{"formula": "C1 O1 Sc6 Sn2", "sg": "Fm3̄m, no. 225", "xc": "DFT (r2SCAN)", "Vzz at the Sc nucleus [×10²¹ V/m²]": -6.69, "asymmetry parameter of the electric field gradient at Sc": 0.00, "Sc quadrupolar coupling magnitude [MHz]": 35.6, "highest-frequency Sc NQR line [MHz]": 7.62, "Vzz at the Sn nucleus [×10²¹ V/m²]": 0.00, "Vzz at the C nucleus [×10²¹ V/m²]": 0.00}
{"formula": "Ba1 O6 Sb1 Sr1 Y1", "sg": "P222, no. 16", "xc": "DFT (r2SCAN)", "average Bader volume per Ba atom [Å³]": 22.4, "average Bader volume per Sr atom [Å³]": 17.3, "average Bader volume per Y atom [Å³]": 11.8, "average Bader volume per Sb atom [Å³]": 8.7, "average Bader volume per O atom [Å³]": 14.3}